Computed values

At the r²SCAN+U level, SrFe₂AmO₆ (Pmn2₁, No. 31) shows a formation energy from the elements of -2.4 eV atom⁻¹.

According to r²SCAN+rVV10, La6Bi2TeSe3 (C2/m) has a formation energy from the elements of -1.9 eV atom⁻¹.

According to OFR2, CaZn₂N₂ (P3̄m1, No. 164) has a formation energy from the elements of -0.5 eV atom⁻¹.

At the AM05 level, ZrVAs2 (P63mc) (remark: not the ground state; doubtful: it includes the strain energy of another functional's geometry) shows a formation energy from the elements of -0.7 eV atom⁻¹.

At the PBEsol level, ordered Sn₀.₈₇₅Ge₀.₁₂₅S₀.₂₅Se₀.₅Te₀.₂₅ (I4mm, No. 107) shows a formation energy from the elements of -0.3 eV atom⁻¹.

At the r²SCAN+rVV10 level, GeTe (Pmma, No. 51) shows a formation energy from the elements of 0.0 eV atom⁻¹. Experimentally, GeTe (R3m) has a formation enthalpy of -7.8 kcal/mol (298 K).

According to r²SCAN, Sc₄CO₃ (Pm3̄m, No. 221) has a formation energy from the elements of -2.7 eV atom⁻¹.

At the r²SCAN+rVV10 level, C15H12Cl2O2 (P-1) shows a formation energy from the elements of -0.2 eV atom⁻¹.

At the r²SCAN+rVV10 level, Ba4CuAlSb4 (I222) shows a formation energy from the elements of -1.0 eV atom⁻¹.

According to r²SCAN+U, ZnNiGaO₄ (C2/c, No. 15) has a formation energy from the elements of -1.7 eV atom⁻¹.

At the r²SCAN+rVV10 level, C₁₂H₂₀N₁₄Ni (P1̄, No. 2) shows a formation energy from the elements of 0.0 eV atom⁻¹.

According to r²SCAN, SrCa₁₄La (P4/mmm, No. 123) has a formation energy from the elements of 0.0 eV atom⁻¹.

At the r²SCAN+rVV10 level, La₅Sb₂As₂ (Cmce, No. 64) shows a formation energy from the elements of -1.4 eV atom⁻¹.

At the MS0 level, SrCuSn (P6₃/mmc, No. 194) shows a formation energy from the elements of -0.4 eV atom⁻¹.

At the PBEsol level, orthoferrosilite (FeSiO₃) (remark: it relaxed far from the starting structure) shows a formation energy from the elements of -2.0 eV atom⁻¹. In the lab, FeSiO3 (Pbca) shows a formation enthalpy of -1194.4 kJ/mol (ferrosilite, 298.15 K).

At the r²SCAN+rVV10 level, KTlPuBr₆ (P3̄1c, No. 163) shows a formation energy from the elements of -1.5 eV atom⁻¹.

At the r²SCAN+rVV10 level, LuIrFeB₂ (I4̄m2, No. 119) shows a formation energy from the elements of -0.5 eV atom⁻¹.

At the HSE06+D3 level, tetragonal BaC2 (I4/mmm) shows a formation energy from the elements of 0.0 eV atom⁻¹. When it is measured, the formation enthalpy is -18 kcal/mol, or -0.26 eV/atom (298 K).

According to r²SCAN+rVV10, Ag3BiTe3 (R-3) has a formation energy from the elements of -0.1 eV atom⁻¹.

At the LDA level, CsNa₂Bi (Pmmn, No. 59) (remark: doubtful: it includes the strain energy of another functional's geometry) shows a formation energy from the elements of -0.4 eV atom⁻¹.

At the PBEsol level, TaIrCoAl (R3m, No. 160) shows a formation energy from the elements of -0.6 eV atom⁻¹.

At the optB88-vdW level, 1T-TiSe₂ shows a formation energy from the elements of -1.2 eV atom⁻¹.

According to r²SCAN, Ti₄Au₂CN (P3̄m1, No. 164) has a formation energy from the elements of -1.0 eV atom⁻¹.

According to optB86b-vdW, ordered GaP₀.₄As₀.₂Sb₀.₄ (R3m, No. 160) (remark: doubtful: it includes the strain energy of another functional's geometry) has a formation energy from the elements of -0.2 eV atom⁻¹.

According to r²SCAN, Ti₂AgAu (P2/m, No. 10) (superlattice with 2/2 periodicity) has a formation energy from the elements of -0.2 eV atom⁻¹.

At the r²SCAN+rVV10 level, Na₅NpSe₆ (C2/m, No. 12) shows a formation energy from the elements of -1.2 eV atom⁻¹.

According to r²SCAN, TiRh₂Sn₂ (Pmmn, No. 59) has a formation energy from the elements of -0.6 eV atom⁻¹.

At the r²SCAN+U level, KAgV₂Te₂O₁₂ (P3̄, No. 147) shows a formation energy from the elements of -1.6 eV atom⁻¹.

At the r²SCAN+rVV10 level, CaScInTeSe₆ (C2, No. 5) shows a formation energy from the elements of -1.1 eV atom⁻¹.

At the HSE06 level, ZnPbSb₂ (I4̄2d, No. 122) shows a formation energy from the elements of 0.0 eV atom⁻¹.

At the r²SCAN+rVV10 level, ordered ZrTa₀.₅Nb₂.₅Se₆ (P1, No. 1) (remark: doubtful: it includes the strain energy of another functional's geometry) shows a formation energy from the elements of -1.0 eV atom⁻¹.

According to r²SCAN, RbCaSbBr6 (P312) has a formation energy from the elements of -1.7 eV atom⁻¹.